DFT results

formula	space group	functional	extinction coefficient k of the film at 248 nm	refractive index n of the film at 248 nm
SrCaPbMoO6	Pc, #7	r²SCAN with the gap of HSE06, with independent particles	1.06	2.52
CaCu4As2	R-3m, #166	r²SCAN+rVV10, with independent particles	1.92	1.98
Aurivillius-phase SrBi2Ta2O9	Cmc21	r²SCAN with the gap of HSE06, with independent particles	0.21	3.00